Simulation summary

* Ag2S (Fm-3m): GGA-PBEsol cell volume V 225.8 Å³, number of formula units Z 4, volume per atom 18.81 Å³
* ZrRhCuIn (F-43m, #216): r²SCAN unit-cell volume (Z = 4) 268.4 Å³
* Na5Li3HfO6 (R3): SevenNet-0 (machine-learned potential) cell volume (hexagonal axes, 45 atoms) 550.2 Å³
* half-Heusler ScPtSb (F-43m, #216): LDA unit cell volume 246.8 Å³, number of formula units Z 4
* ZrW$_{2}$AlC$_{2}$ (P6$_{3}$/mmc, #194): GGA-PBEsol unit cell volume 154.8 Å³, number of atoms in the cell 12
* AcMn2Al2 (I4/mmm): r²SCAN unit cell volume (Z = 2) 224.2 Å³
* DyRu2Si2 (Fmmm): PET-OMat-S (machine-learned potential) unit cell volume 333.6 Å³, number of atoms in the cell 20, volume per atom 16.68 Å³
* TiSnO$_{4}$ (P6$_{3}$mc, #186): MACE-MPA-0+D3(BJ) (machine-learned potential) volume of the conventional unit cell 326.9 Å³, number of atoms in the cell 12, volume per atom 27.24 Å³
* Tl2Ti(IO3)6 (R-3): r²SCAN unit-cell volume (hexagonal axes, 81 atoms) 1303 Å³
* Na$_{5}$FCl$_{4}$ (I4/mmm, #139): GGA-PBEsol unit cell volume (20 atoms) 443.8 Å³, volume per atom 22.19 Å³
* SnMoSe$_{4}$ (Cm, #8): r2SCAN+rVV10 volume of the conventional unit cell 279.5 Å³, number of formula units Z 2
* Y$_{3}$MgAu$_{4}$ (R-3m, #166): r²SCAN volume of the unit cell (hexagonal axes, 24 atoms) 526.6 Å³